{"formula": "GeLaTi", "sg": "P4/nmm, No. 129", "xc": "r2SCAN+rVV10", "unit cell volume (6 atoms) [Å³]": 140.9, "volume per atom [Å³]": 23.48}
{"formula": "Ta6W", "sg": "Cmmm, No. 65", "xc": "r2SCAN", "unit cell volume (14 atoms) [Å³]": 256.3, "volume per atom [Å³]": 18.31}
{"formula": "Ba2CuP4Rh3", "sg": "C222, No. 21", "xc": "r2SCAN", "unit cell volume (20 atoms) [Å³]": 395.0, "volume per atom [Å³]": 19.75}
{"formula": "Br7Na3Pu", "sg": "Cm, No. 8", "xc": "r2SCAN+U", "unit cell volume (Z = 2) [Å³]": 787.4}
{"formula": "Ni7Ti2", "sg": "C2/m, No. 12", "xc": "MACE-MPA-0 (machine-learned potential)", "unit cell volume [Å³]": 217.0, "number of formula units Z": 2}
{"formula": "Ba2Ag2TiSe4S", "sg": "Cm", "xc": "PET-OMAD-S (machine-learned potential)", "unit cell volume [Å³]": 486.3, "number of formula units Z": 2}
{"formula": "B2 AlNi", "sg": "Pm-3m, No. 221", "xc": "HSEsol", "unit cell volume (Z = 1) [Å³]": 23.00}
{"formula": "Cr5V4", "sg": "I4/mmm, No. 139", "xc": "r2SCAN", "unit cell volume (Z = 2) [Å³]": 229.3, "volume per atom [Å³]": 12.74}